Computed values

orthorhombic Zn4N2HF [F222]
functional: HSE06 hybrid DFT
volume of the unit cell: 348.3 Å³
number of formula units Z: 4

hexagonal TaW4CN4 [P-6m2]
functional: PET-OMAD-S (machine-learned potential)
volume of the unit cell: 102.5 Å³
number of formula units Z: 1

B-α cesium tin iodide
functional: PET-OMAD-S (machine-learned potential)
volume of the unit cell: 229.1 Å³
number of atoms in the cell: 5

orthorhombic Ba2Si3 [Cmcm]
functional: DFT (PBEsol)
volume of the unit cell (20 atoms): 528.5 Å³